{"compound": "Ba₂Ni₃", "space_group": "P3̄m1", "method": "r2SCAN+rVV10", "resistivity times mean free path along worst axis [×10⁻¹⁶ Ω m²]": 43.5, "spin polarisation of current [%]": 1}
{"compound": "Cs₂F₁₂PuZn₃", "space_group": "R3̄m", "method": "r²SCAN", "sizes of spin moments (with spin-orbit coupling, Pu) [μB]": 3.34, "net spin moment (with spin-orbit coupling) [μB per formula unit]": 3.81}
{"compound": "CNb₃Ti₂", "space_group": "C2/m", "method": "r²SCAN", "volume [Å³ per atom]": 15.6}
{"compound": "L10 HgPd", "method": "r²SCAN", "remark": "without LO-TO splitting", "top optical phonon [cm⁻¹]": 154}
{"compound": "BBaFO₃Zn", "space_group": "P6̄", "system": "under biaxial strain of +3% in the (112̄0) plane", "method": "r²SCAN", "static permittivity": 12.2}
{"compound": "SrAlON", "space_group": "Pca21", "method": "r²SCAN", "electron Frohlich coupling": 1.81, "electron polaron binding [meV]": 103, "electron polaron mass [m_e]": 0.53, "hole Frohlich coupling": 4.48, "hole polaron binding [meV]": 267, "hole polaron mass [m_e]": 7.7}
{"compound": "half-Heusler BiErPt", "method": "r²SCAN", "mean Bader basin volume (Er) [Å³]": 16.5, "mean Bader basin volume (Pt) [Å³]": 27.3, "mean Bader basin volume (Bi) [Å³]": 29.8}
{"compound": "HfS₂Se₂Sn₂Te₂", "space_group": "C2/m", "method": "vdW-DF3-opt1", "calculated band gap [eV]": 0.00}
{"compound": "N₂NaTa", "space_group": "R3̄m", "system": "electrons in the conduction band", "method": "r2SCAN with spin–orbit coupling", "highest power factor over relaxation time (300 K) [×10¹⁰ W/(m K² s)]": 15, "highest power factor over relaxation time (600 K) [×10¹⁰ W/(m K² s)]": 44, "highest power factor over relaxation time (900 K) [×10¹⁰ W/(m K² s)]": 82}
{"compound": "S₄Y₂Yb", "space_group": "I4̄2d", "method": "r²SCAN", "mean Bader charge (Yb) [e]": 1.57, "mean Bader charge (Y) [e]": 2.00, "mean Bader charge (S) [e]": -1.39}
{"compound": "HfSe₆TiZr", "space_group": "P312", "method": "BEEF-vdW", "bulk modulus [GPa]": 20}
{"compound": "AuCl₆PdTl", "space_group": "Cm", "method": "r2SCAN+rVV10", "distance to the next valence band [eV]": 0.27}
{"compound": "AsLuO₆Ra₂", "space_group": "Fm3̄m", "method": "HSE06", "calculated least direct gap [eV]": 4.49}
{"compound": "Au₂BaSnTe₄", "space_group": "I222", "method": "HSE06", "calculated least direct gap [eV]": 0.39, "calculated band gap with spin-orbit coupling [eV]": 0.39, "calculated least direct gap with spin-orbit coupling [eV]": 0.39}
{"compound": "FeP3O9", "space_group": "Cc", "method": "r2SCAN+U", "largest spin moment within a sphere [μB]": 4.11, "mean spin splitting in the top 1 eV of filled states [eV]": 0.007, "mean spin splitting in the bottom 1 eV of empty states [eV]": 0.001, "best other order less best altermagnet [meV per magnetic atom]": 0.6}
{"compound": "CoY₈", "space_group": "P6̄2m", "method": "r²SCAN", "resistivity times mean free path along worst axis [×10⁻¹⁶ Ω m²]": 113}
{"compound": "Ba2MgPd4Ga3", "space_group": "P-4m2", "method": "r²SCAN", "volume [Å³ per atom]": 21.7}
{"compound": "AsGaIn₄P₄", "space_group": "I4̄m2", "system": "pressure: 0.5 GPa", "method": "r2SCAN+D3(BJ)-ATM", "volume [Å³ per atom]": 24.7}
{"compound": "In₅RhSc", "space_group": "P4/mmm", "system": "uniaxial [100] strain of +0.5%", "method": "v2-sregTM", "calculated band gap [eV]": 0.00}
{"compound": "GeSe", "space_group": "R3̄m", "system": "free-standing 2D crystal, layer number N = 1", "method": "HSE06+BSE", "binding energy of the lowest direct exciton [eV]": 0.861, "energy of the lowest bright exciton [eV]": 2.373}
{"compound": "C₈H₇BrO₃", "space_group": "C2/c", "method": "r2SCAN+rVV10", "electrons per atom (filled shells, C 2p)": 2.6, "band centre from the valence band top (filled shells, C 2p) [eV]": -5.35, "electrons per atom (filled shells, H 1s)": 0.6, "band centre from the valence band top (filled shells, H 1s) [eV]": -6.06, "electrons per atom (filled shells, O 2p)": 4.5, "band centre from the valence band top (filled shells, O 2p) [eV]": -4.70}
{"compound": "AuPtZn₂", "space_group": "I4/mmm", "method": "r²SCAN", "volume [Å³ per atom]": 14.8}
{"compound": "FeNb₃", "space_group": "Pm3̄n", "method": "r²SCAN", "electrons per atom (filled shells, Nb 4d)": 4.3, "band centre from the Fermi level (filled shells, Nb 4d) [eV]": -2.01, "electrons per atom (filled shells, Fe 3d)": 6.6, "band centre from the Fermi level (filled shells, Fe 3d) [eV]": -2.49}
{"compound": "MgO₅Pb₂", "space_group": "Cmcm", "method": "r²SCAN", "net moment [μB per atom]": 0.00}